Q: What does r2SCAN+rVV10 and r2SCAN give for AlC4N2H4Br3 [No. 15]?
A: The averaged LO-phonon energy ELO is 32 meV.

Q: What does r2SCAN+rVV10 give for MnPo [No. 129]?
A: The ρ is 7.15 g/cm^3, the E_compound − E_competing phases is -117 meV per atom and the E_coh per atom is 3.29 eV/atom.